Calculated properties

Al<sub>3</sub>As<sub>3</sub>GaP (Pm) by r²SCAN -> cell volume 177.9 Å³, number of atoms in the cell 8, volume per atom 22.24 Å³
AuCu<sub>2</sub>PS<sub>4</sub> (I-42m) by GGA-PBEsol -> cell volume (16 atoms) 285.1 Å³, volume per atom 17.82 Å³
Hf<sub>2</sub>Ni<sub>3</sub> intermetallic (Cmce) by GGA-PBEsol -> cell volume (20 atoms) 291.9 Å³
Au<sub>2</sub>GeSrTe<sub>4</sub> (I222) by SevenNet-l3i5 (machine-learned potential) (remark: doubtful: it relaxed to a cell whose proportions differ from the given one's by over 8%) -> cell volume 522.2 Å³, number of atoms in the cell 16, volume per atom 32.64 Å³
Ba<sub>2</sub>CeThO<sub>6</sub> (barium cerium thorium oxide) (P2<sub>1</sub>/c) by r²SCAN -> cell volume (Z = 2) 354.4 Å³
PtCuTi intermetallic (F-43m) by EAM (force field) -> cell volume (Z = 4) 193.3 Å³
Ge7Si5C2 (R3m) by GGA-PBEsol -> cell volume (hexagonal axes) 778.4 Å³, number of formula units Z 3
CdHfCl6 (R-3m) by rev-vdW-DF2 -> cell volume (hexagonal axes, 24 atoms) 832.4 Å³
RbZnCrF<sub>6</sub> (rubidium zinc chromium fluoride) (P312) by GGA-PBEsol -> cell volume (Z = 1) 146.1 Å³
IrCu intermetallic (Pm-3m) by RPBE -> cell volume 27.05 Å³, number of atoms in the cell 2
Ba2SeH2 (P-3m1) by r²SCAN -> cell volume (Z = 1) 137.4 Å³, volume per atom 27.47 Å³
Cd7MgSeTe7 (R3m) by r²SCAN -> cell volume (hexagonal axes, 48 atoms) 1643 Å³